Q: What does DFT-LDA give for Ti2Ag in I4/mmm?
A: The unit-cell volume (6 atoms) is 96.06 Å³.

Q: What does DFT (PBEsol) give for Cu2Ag3Cl5 in C2/m?
A: The volume of the unit cell is 424.0 Å³, the number of atoms in the cell is 20 and the volume per atom is 21.20 Å³.

Q: What does r2SCAN meta-GGA give for SnTiLu in I4/mmm?
A: The unit cell volume (Z = 4) is 278.2 Å³.

Task: estimate the PET-OMat-S (machine-learned potential) result for Ga2NAs in P3m1.
Answer: unit-cell volume 69.34 Å³ and number of formula units Z 1

Q: What does r2SCAN meta-GGA give for Ru3W in Pmmn?
A: The volume of the unit cell (8 atoms) is 112.5 Å³ and the volume per atom is 14.06 Å³.

Task: estimate the DFT (PBEsol) result for Se in Pm-3m.
Answer: unit-cell volume (1 atom) 21.62 Å³ and volume per atom 21.62 Å³

Q: What does r2SCAN meta-GGA give for BiCsS2 in R3m?
A: The unit cell volume (hexagonal axes) is 369.5 Å³, the number of atoms in the cell is 12 and the volume per atom is 30.79 Å³.

Q: What does DFT (PBE) give for LuCaBaAsO6 in P42/mmc?
A: The unit-cell volume (20 atoms) is 262.4 Å³ and the volume per atom is 13.12 Å³.

Q: What does DFT (PBE) give for Li2NiZrS4 in P2/m?
A: The volume of the unit cell is 138.8 Å³ and the number of atoms in the cell is 8.

Task: estimate the PBE+D3 result for ZnHg2Cd2Te5 in Imm2.
Answer: cell volume V 672.0 Å³ and number of formula units Z 2

Task: estimate the r2SCAN+rVV10 result for Al3Sc2N5 in Imm2.
Answer: volume of the conventional unit cell 236.5 Å³ and number of formula units Z 2

Task: estimate the DFT (PBE) result for SnZrSr2S6 in P-3m1.
Answer: cell volume V (10 atoms) 251.9 Å³ and volume per atom 25.19 Å³